Formula, Symmetry, Theory, Mean net atomic charge of Y from Bader analysis [e], Mean net atomic charge of Pd from Bader analysis [e], Mean net atomic charge of Si from Bader analysis [e]
orthorhombic Y3Pd2Si3, #63, r2SCAN meta-GGA, 1.69, -1.19, -0.89